a learned potential, harmonic, at constant volume, on a structure that the potential relaxed and DFT didn't gives SnRuHf (#189) (element: Sn) a harmonic phonon heat capacity at 298 K calculated with a machine-learned potential of 71.7 J/(mol K).

PET-OMat, harmonic, at constant volume, on a structure that the potential relaxed and DFT didn't predicts that LaN (#186) has a harmonic phonon heat capacity at 298 K calculated with a machine-learned potential of 43.8 J/(mol K). Experiment gives LaN (Fm-3m) a heat capacity of 11 cal/(mol K) (293 K).

a learned potential, harmonic, at constant volume, on a structure that the potential relaxed and DFT didn't gives Ir₂ScGdH₄ (#38) (element: H) a harmonic phonon heat capacity at 298 K calculated with a machine-learned potential of 112.0 J/(mol K).

PET-MAD, harmonic, at constant volume, on a structure that the potential relaxed and DFT didn't gives AgNa₂I₄ (#8) a harmonic phonon heat capacity at 298 K calculated with a machine-learned potential of 171.5 J/(mol K).

PET-MAD, harmonic, at constant volume, on a structure that the potential relaxed and DFT didn't predicts that AlLiPoTe (#24) has a harmonic phonon heat capacity at 298 K calculated with a machine-learned potential of 91.2 J/(mol K).

a learned potential, harmonic, at constant volume, on a structure that the potential relaxed and DFT didn't predicts that Sc3RuC4 (Immm) (element: Ru) has a harmonic phonon heat capacity at 298 K calculated with a machine-learned potential of 143.2 J/(mol K).

a learned potential, harmonic, at constant volume, on a structure that the potential relaxed and DFT didn't predicts that cubic perovskite CaCsF₃ (#221) has a harmonic phonon heat capacity at 298 K calculated with a machine-learned potential of 113.5 J/(mol K).

a learned potential, harmonic, at constant volume, on a structure that the potential relaxed and DFT didn't predicts that Hf2TaGe2 (P4/mbm) (element: Ge) has a harmonic phonon heat capacity at 298 K calculated with a machine-learned potential of 118.0 J/(mol K).

a learned potential, harmonic, at constant volume, on a structure that the potential relaxed and DFT didn't gives Li4Sr3CaAs4 (P63/mmc) a harmonic phonon heat capacity at 298 K calculated with a machine-learned potential of 271 J/(mol K).

a learned potential, harmonic, at constant volume, on a structure that the potential relaxed and DFT didn't predicts that PdRb₂O₂ (#71) has a harmonic phonon heat capacity at 298 K calculated with a machine-learned potential of 109.0 J/(mol K).

a learned potential, harmonic, at constant volume, on a structure that the potential relaxed and DFT didn't predicts that BaLaBiSeS3 (Pnma) has a harmonic phonon heat capacity at 298 K calculated with a machine-learned potential of 165.9 J/(mol K).

a learned potential, harmonic, at constant volume, on a structure that the potential relaxed and DFT didn't gives Ir₃Ta₃Sb₄ (#220) (element: Sb) a harmonic phonon heat capacity at 298 K calculated with a machine-learned potential of 239 J/(mol K).

a learned potential, harmonic, at constant volume, on a structure that the potential relaxed and DFT didn't gives VCdRbSe₄ (#82) (element: Rb) a harmonic phonon heat capacity at 298 K calculated with a machine-learned potential of 165.2 J/(mol K).

a learned potential, harmonic, at constant volume, on a structure that the potential relaxed and DFT didn't gives Cs₂Se (#225) a harmonic phonon heat capacity at 298 K calculated with a machine-learned potential of 74.1 J/(mol K). As measured, Cs2Se (phase not stated) has a heat capacity of 76 J/(mol K) (powder, 298.15 K, from fit to data measured from 310 K, differential scanning calorimetry).